Calculated properties

[r2SCAN+D3(BJ)-ATM] Rb2TiF4Cl2 [C2/m]: cell volume = 371.8 Å³, number of atoms in the cell = 18, volume per atom = 20.66 Å³
[DFT (r2SCAN)] Sc₄SnBiN [Cmcm]: volume of the unit cell (28 atoms) = 580.4 Å³, volume per atom = 20.73 Å³
[hybrid DFT (HSE06)] Ta₂WRu [F4̄3m]: unit-cell volume (16 atoms) = 256.0 Å³
[DFT-PBE] PdNiIn₃ [P3m1]: unit cell volume (5 atoms) = 98.53 Å³